Formula	Space group	Theory	Remark	Result
rock salt SnSb	No. 225	PET-OMAD-S (machine-learned potential)	-	unit cell volume (8 atoms) 225.0 Å³
C2 Cs1 Cu1	No. 123	DFT-r2SCAN	-	unit cell volume 112.9 Å³; number of formula units Z 1
YTiGe	P4/nmm	WC	-	unit cell volume (Z = 2) 122.2 Å³; volume per atom 20.37 Å³
Cu1 Zr2	No. 139	EAM (force field)	doubtful: it relaxed to a cell whose proportions differ from the given one's by over 8%	unit cell volume (Z = 2) 110.5 Å³
Co1 Hg1 O7 V2	No. 5	r2SCAN+U	-	unit cell volume (22 atoms) 290.8 Å³
K1 Mg1 O4 P1	No. 14	DFT-PBEsol	-	unit cell volume (Z = 8) 827.9 Å³
MnPtF6	R-3	r2SCAN+U	-	unit cell volume (hexagonal axes, Z = 3) 317.3 Å³
NaTiSi2O6 pyroxene	No. 15	DFT-PBE	-	unit cell volume (Z = 4) 447.5 Å³; volume per atom 11.19 Å³
Hf1 Mo1 Ti1	No. 91	DFT-PBE	-	unit cell volume (Z = 4) 220.8 Å³; volume per atom 18.40 Å³
As2 Ba1 Ni1 V1	No. 119	PET-OMat-S (machine-learned potential)	-	unit cell volume (Z = 2) 214.2 Å³; volume per atom 21.42 Å³
Hf1 La2 N2 S2	No. 187	MACE-MPA-0 (machine-learned potential)	-	unit cell volume (7 atoms) 141.9 Å³
F1 N1 Pb1 Sn1 Sr6	No. 216	revTPSS	-	unit cell volume 1145 Å³; number of formula units Z 4
Ba1 Mn1 Ni1 Sb2	No. 22	DFT-PBEsol	-	unit cell volume 464.7 Å³; number of atoms in the cell 20
As1 Rh1 S1	No. 198	DFT-r2SCAN	-	unit cell volume (Z = 4) 196.0 Å³
C1 Pb2 Si1	No. 115	DFT-PBEsol	-	unit cell volume 95.24 Å³; number of atoms in the cell 4
Ga3 In1 O6	No. 2	DFT-r2SCAN	-	unit cell volume 227.4 Å³; number of formula units Z 2; volume per atom 11.37 Å³
SrSmAlO4	I4mm	DFT-r2SCAN	-	unit cell volume 169.5 Å³; number of formula units Z 2
Co2 Se3 Zr1	No. 166	r2SCAN+rVV10	-	unit cell volume (hexagonal axes) 359.1 Å³; number of atoms in the cell 18; volume per atom 19.95 Å³
Lu1 O1 Si1	No. 166	SevenNet-0 (machine-learned potential)	-	unit cell volume (hexagonal axes) 288.3 Å³; number of atoms in the cell 18
Ti2WMoS8	Pmm2	rev-vdW-DF2	-	unit cell volume 220.8 Å³; number of formula units Z 1
Ge6 S2 Se3 Te1	No. 10	DFT-r2SCAN	-	unit cell volume (Z = 1) 264.2 Å³
Ge1 Sc3 Te2	No. 70	DFT-r2SCAN	-	unit cell volume 2310 Å³; number of atoms in the cell 96
Br2 Ni1	No. 166	r2SCAN+rVV10	-	unit cell volume (hexagonal axes) 209.6 Å³; number of atoms in the cell 9
Ga3 In1 Se4	No. 156	PBE+D3(BJ)	-	unit cell volume 205.2 Å³; number of formula units Z 1
Au1 Fe1	No. 123	DFT-r2SCAN	-	unit cell volume 30.10 Å³; number of atoms in the cell 2
Hf2GeSiO8	Pm	SevenNet-l3i5+D3(BJ) (machine-learned potential)	-	unit cell volume 127.1 Å³; number of formula units Z 1
Al1 Ga1 Sc1	No. 187	DFT (LDA)	-	unit cell volume (Z = 1) 50.81 Å³; volume per atom 16.94 Å³
Ag1 Ca4 N2 Sn1	No. 38	DFT-PBEsol	-	unit cell volume (Z = 2) 330.6 Å³; volume per atom 20.66 Å³
SiC	I-4m2	GFN1-xTB (tight binding)	-	unit cell volume (20 atoms) 230.0 Å³
Hg1 I6 In1 Zr1	No. 149	r2SCAN+rVV10	-	unit cell volume (Z = 1) 396.4 Å³; volume per atom 44.04 Å³
Au1 F2 H2 Sc1	No. 160	MACE-MPA-0+D3(BJ) (machine-learned potential)	doubtful: it relaxed to a cell whose proportions differ from the given one's by over 8%	unit cell volume (hexagonal axes) 279.8 Å³; number of atoms in the cell 18
Ba8 Co1 Nb7 O28	No. 8	HSEsol	-	unit cell volume 1721 Å³; number of atoms in the cell 88